BaHgSnS4 (space group Ama2) / r2SCAN+rVV10 / density 4.97 g cm⁻³; vs lab value: BaHgSnS4 (β, orthorhombic): density 5.01 g/cm³ (calculated from X-ray cell)
ordered In0.25Al0.75P (space group P-43m, no. 215) / r2SCAN meta-GGA / atomic volume 21.7 Å³ per atom
La2MgPd4P3 (space group P-4m2, no. 115) / r2SCAN meta-GGA / mean imaginary part of the interband dielectric function from 800 to 2500 nm 25
F-43m ScNiSb(110) on Fm-3m Mg2Si(110) / r2SCAN+rVV10 / work of separation 2.02 J m⁻² / closest atomic contact across the interface 2.44 Å / interface dipole 0.344 eV
CaRh2As2 (space group I4/mmm, no. 139) / r2SCAN meta-GGA / EFG V_zz (As) 10.2 ×10²¹ V/m² / quadrupole asymmetry parameter for arsenic 0.00 / As NQCC (absolute value) 76.9 MHz / frequency of the uppermost As NQR line 38.5 MHz
Np(SO4)2 (space group C2/m, no. 12) / r2SCAN+U / absolute value of the spin moment μ_S at the Np site (SOC included) 2.58 μB / net spin magnetic moment including spin–orbit interaction 2.88 μB per formula unit
C16H20CuMo6N6O22 (space group P-1) / r2SCAN+rVV10 shifted to the HSE06 gap / direct optical absorption onset E_onset at 1 μm⁻¹ 4.63 eV / calculated onset–gap separation (E_onset − E_gap) 0.82 eV / direct optical absorption onset E_onset at 10 μm⁻¹ 5.82 eV / absorption coefficient at 589 nm from direct transitions 0.00 per μm / ideal solar cell efficiency for a 0.5 μm thick absorber with direct absorption only 0.0 %
zinc-blende CoN / r2SCAN meta-GGA / abs. cross section per particle volume (small sphere in water, 400–700 nm) 14 μm²/μm³ / abs. cross section per particle volume (small sphere in water, 700–1350 nm) 3.2 μm²/μm³
Ca3Au2Al3 (space group Pnma, no. 62) / r2SCAN meta-GGA / distance between the nearest gold and aluminum atoms 2.59 Å / distance between the nearest calcium and aluminum atoms 3.12 Å / distance between the nearest calcium and gold atoms 3.17 Å
K2HfCl2I4 (space group C2/m, no. 12), -1.2% uniaxial strain along [001] / r2SCAN meta-GGA / calculated smallest valence-to-conduction band gap at the same k-point 2.503 eV
BiNi2Te3 (space group P-3m1, no. 164) / r2SCAN+rVV10 / N(E_F) including spin-orbit coupling 0.52 per eV per atom
V6AlGe (space group Pm-3, no. 200), neutral vacancy on the Ge sublattice (v_Ge), 32-atom cell / PBEsol+DMFT / largest lasting magnetic moment of any d shell in the paramagnetic regime 0.477 μB / max. d-shell μ_inst 1.954 μB
ZrCo3 (space group R-3m, no. 166) / r2SCAN meta-GGA / atomic volume 13.3 Å³ per atom
chalcopyrite BeGeN2 / r2SCAN meta-GGA / ΔE_f -0.76 eV per atom
BaPd4Bi12 (space group Im-3) / r2SCAN+rVV10 / distance between the nearest palladium and bismuth atoms 2.79 Å / distance between the nearest barium and bismuth atoms 3.74 Å
ordered Ga0.5Al0.5P (space group P-4m2, no. 115) / r2SCAN meta-GGA / unit-cell parameter a 3.864 Å / unit-cell edge length c 5.458 Å / density 3.233 g cm⁻³ / ⟨d_NN⟩ 2.364 Å / d_min(Ga–first shell) 2.367 Å / maximum distance from Ga to its first-shell neighbors 2.367 Å
ordered ZnSiSb0.5As1.5 (space group C2, no. 5), substitutional Al impurity at the Si site (Al_Si), in the growth that favours it most / r2SCAN with HSE06 band edges / formation energy (charge 0, Fermi level at VBM) 0.60 eV / formation energy (charge -1, Fermi level at VBM) 0.62 eV
Mg2Ni3O8(110) (space group C2/m, no. 12), top layer O, then O and Mg / r2SCAN+U / position of filled surface states above the valence band edge 0.55 eV / depth of empty surface states below the conduction band minimum 0.27 eV / isotropic part of the surface stress tensor (positive for tension) 1.2 N/m
CuCdGaS3 (space group Cm, no. 8) / PET-OMat-S (machine-learned potential) / shear modulus (VRH average) 26.20 GPa / Hill Young's modulus E_H 69.08 GPa / Poisson's ratio (Voigt–Reuss–Hill average) 0.318 / longitudinal sound speed in the polycrystalline material 4.701 km s⁻¹ / polycrystalline transverse sound velocity 2.426 km s⁻¹ / Debye temperature (elastic) 291.9 K
Sr2Ir3CuSb4 (space group P-4m2, no. 115) / r2SCAN meta-GGA / ρλ figure of merit along the worst transport axis 40.0 ×10⁻¹⁶ Ω m²
ordered Mg0.5Zn0.5TeO3 (space group C2/c, no. 15) / HSE06 hybrid DFT / calculated E_gap 4.04 eV
Pb2PdCl6 (space group P21/c) / r2SCAN+SOC / spin-orbit-induced spin splitting in the valence band 0.00 meV / linear-in-k valence-band spin-splitting parameter 0.00 eV Å / spin-splitting energy ΔE (CB) 0.00 meV / spin-splitting coefficient α for conduction electrons 0.00 eV Å
Fe2CoRhN (space group P4/mmm) / r2SCAN meta-GGA / atomic volume 11.1 Å³ per atom
Mo2Ga2C (space group P63/mmc, no. 194) / r2SCAN meta-GGA / ρ(300 K) for 8 nm × 8 nm wire (r2SCAN, SOC-corrected where applicable) 29.2 μΩ-cm / Drude momentum relaxation time of electrons at room temperature in r2SCAN, with any spin-orbit coupling correction included 14.0 fs / phonon contribution to the resistivity at 77 K from Ziman's formula with the r2SCAN functional and any spin-orbit coupling (SOC) correction 3.46 μΩ-cm / plasma frequency (r2SCAN, with any SOC correction) 3.56 eV / r2SCAN phonon-limited temperature coefficient of resistivity α at room temperature with any correction for spin-orbit coupling 0.407 % per K / r2SCAN electrical resistivity anisotropy ratio (max/min, including any SOC correction) 9.09